perovskite CaMnO₃ (Pnma, No. 62) by an independent-particle absorption spectrum (r2SCAN, shifted to HSE06's gap) -> calculated energy of the absorption threshold above the fundamental gap 0.05 eV, double refraction for 589 nm light 0.022, index of refraction at 589 nm 2.87
rubidium indium tungsten oxide (RbInW₂O₈) (P3̄m1, No. 164) by an independent-particle absorption spectrum (r2SCAN, shifted to HSE06's gap) -> calculated energy of the absorption threshold above the fundamental gap 0.15 eV, double refraction for 589 nm light 0.039, index of refraction at 589 nm 1.73
sodium titanium oxide (Na₂Ti₃O₇) (P2₁/m, No. 11), gap: own, wavelength: 546, thickness: 500 by r2SCAN meta-GGA -> calculated energy of the absorption threshold above the fundamental gap 0.02 eV, calculated Kane energy at the minimum direct band gap 0.64 eV, index of refraction at 546 nm 2.12, double refraction for 546 nm light 0.076
barium silver tin sulfide (BaAg₂SnS₄) (I222, No. 23), gap: HSE06, wavelength: 589, thickness: 500 by an independent-particle absorption spectrum (r2SCAN, shifted to HSE06's gap) -> calculated energy of the absorption threshold above the fundamental gap 1.40 eV, index of refraction at 589 nm 2.59, double refraction for 589 nm light 0.172